{"formula": "monoclinic ordered In0.5Al0.5S", "sg": "P21/c, #14", "xc": "r²SCAN+rVV10", "volume of the conventional unit cell (16 atoms) [Å³]": 405.0, "volume per atom [Å³]": 25.31}
{"formula": "V2O5", "sg": "I-4", "xc": "r²SCAN+U", "volume of the conventional unit cell [Å³]": 813.4, "number of atoms in the cell": 70}
{"formula": "tetragonal Cs2PbMgBr6 (cesium lead magnesium bromide)", "sg": "P4/mmm, #123", "xc": "DFT (PBEsol)", "volume of the conventional unit cell (Z = 1) [Å³]": 358.4}
{"formula": "tetragonal Ca3BeN2O", "sg": "P4/mmm, #123", "xc": "HISS", "volume of the conventional unit cell (Z = 1) [Å³]": 98.90}
{"formula": "zinc-blende SiGe", "sg": "F-43m, #216", "xc": "GFN1-xTB (tight binding)", "volume of the conventional unit cell [Å³]": 185.1, "number of formula units Z": 4}
{"formula": "cubic Au2S (gold sulfide)", "sg": "Pn-3m, #224", "xc": "hybrid DFT (HSE06)", "volume of the conventional unit cell [Å³]": 149.2, "number of atoms in the cell": 6, "volume per atom [Å³]": 24.87}
{"formula": "CrCl3", "sg": "C2/m", "xc": "PBE+D3", "remark": "D3 may have made this false", "volume of the conventional unit cell [Å³]": 354.4, "number of atoms in the cell": 16, "volume per atom [Å³]": 22.15}
{"formula": "Co5GaB2", "sg": "Immm", "xc": "DFT (PBEsol)", "volume of the conventional unit cell [Å³]": 152.4, "number of formula units Z": 2}
{"formula": "TiPtPd2Si4", "sg": "Pm", "xc": "PET-OMAD-S (machine-learned potential)", "volume of the conventional unit cell (8 atoms) [Å³]": 118.8}
{"formula": "hexagonal Sn4B2TeSe", "sg": "P-6m2, #187", "xc": "hybrid DFT (HSE06)", "volume of the conventional unit cell [Å³]": 163.6, "number of formula units Z": 1}
{"formula": "monoclinic Cu2ZnSnSe3S", "sg": "Cm, #8", "xc": "DFT (PBEsol)", "volume of the conventional unit cell [Å³]": 348.6, "number of atoms in the cell": 16, "volume per atom [Å³]": 21.79}
{"formula": "C6H12O2", "sg": "P-1", "xc": "HSE06+D3(BJ)", "volume of the conventional unit cell (40 atoms) [Å³]": 345.6, "volume per atom [Å³]": 8.641}
{"formula": "Cs2RbAl2AsSe3", "sg": "Pmn21", "xc": "r²SCAN+rVV10", "volume of the conventional unit cell (18 atoms) [Å³]": 608.8}
{"formula": "orthorhombic Li9SbAs2", "sg": "Immm, #71", "xc": "PBEsol+D3(BJ)", "volume of the conventional unit cell [Å³]": 339.9, "number of formula units Z": 2}
{"formula": "monoclinic In3PAsSb", "sg": "Pm, #6", "xc": "MACE-MPA-0 (machine-learned potential)", "volume of the conventional unit cell (12 atoms) [Å³]": 367.6}
{"formula": "tetragonal NaAcS2 (sodium actinium sulfide)", "sg": "I41/amd, #141", "xc": "HSEsol", "volume of the conventional unit cell (Z = 4) [Å³]": 433.1, "volume per atom [Å³]": 27.07}
{"formula": "GaAl2P3", "sg": "Imm2", "xc": "GFN1-xTB (tight binding)", "volume of the conventional unit cell [Å³]": 261.0, "number of formula units Z": 2}
{"formula": "hexagonal TaTi2C2 (tantalum titanium carbide)", "sg": "P63/mmc, #194", "xc": "DFT (PBEsol)", "volume of the conventional unit cell [Å³]": 124.9, "number of formula units Z": 2}
{"formula": "trigonal U2BN", "sg": "P-3m1, #164", "xc": "DFT (r2SCAN)", "volume of the conventional unit cell (Z = 2) [Å³]": 115.5, "volume per atom [Å³]": 14.44}
{"formula": "monoclinic Mg4IrGe (magnesium iridium germanide)", "sg": "C2/c, #15", "xc": "DFT (r2SCAN)", "volume of the conventional unit cell (24 atoms) [Å³]": 493.7}
{"formula": "rock-salt SrS", "xc": "DFT (PBE)", "volume of the conventional unit cell (8 atoms) [Å³]": 222.9}
{"formula": "tetragonal La-Ag-In compound LaAg2In2", "sg": "I4/mmm, #139", "xc": "TM", "volume of the conventional unit cell [Å³]": 240.7, "number of formula units Z": 2}
{"formula": "Zn2SiO4", "sg": "Pnma", "xc": "DFT (r2SCAN)", "volume of the conventional unit cell [Å³]": 295.7, "number of atoms in the cell": 28}
{"formula": "orthorhombic ScIn3Bi2O4 (scandium indium bismuth oxide)", "sg": "Amm2, #38", "xc": "MACE-MPA-0 (machine-learned potential)", "volume of the conventional unit cell [Å³]": 386.6, "number of atoms in the cell": 20, "volume per atom [Å³]": 19.33}
{"formula": "trigonal MoTa4NbC6 (molybdenum tantalum niobium carbide)", "sg": "P3m1, #156", "xc": "rMS-RPBEl", "volume of the conventional unit cell (Z = 1) [Å³]": 131.9}
{"formula": "trigonal CsTaTeO6", "sg": "P312, #149", "xc": "DFT (r2SCAN)", "volume of the conventional unit cell [Å³]": 164.8, "number of formula units Z": 1}
{"formula": "tetragonal Pb2PtO6 (lead platinum oxide)", "sg": "P42/mnm, #136", "xc": "DFT (r2SCAN)", "volume of the conventional unit cell [Å³]": 233.8, "number of formula units Z": 2, "volume per atom [Å³]": 12.99}
{"formula": "rhombohedral SbTaC2", "sg": "R3m, #160", "xc": "r²SCAN+rVV10", "volume of the conventional unit cell (hexagonal axes, Z = 3) [Å³]": 225.0, "volume per atom [Å³]": 18.75}
{"formula": "monoclinic Cu2Ga5O2N", "sg": "Cc, #9", "xc": "DFT (r2SCAN)", "volume of the conventional unit cell [Å³]": 2197, "number of atoms in the cell": 160}
{"formula": "tetragonal SrCo2P2 (strontium cobalt phosphide)", "sg": "I4/mmm, #139", "xc": "CHGNet 0.3.0 (machine-learned potential)", "volume of the conventional unit cell (10 atoms) [Å³]": 165.2}
{"formula": "Pd3SeS2", "sg": "P42/mmc", "xc": "r²SCAN+rVV10", "volume of the conventional unit cell [Å³]": 234.4, "number of atoms in the cell": 12}
{"formula": "tetragonal InGa2Al2N5 (indium gallium aluminum nitride)", "sg": "I4mm, #107", "xc": "DFT (PBEsol)", "volume of the conventional unit cell (20 atoms) [Å³]": 195.2}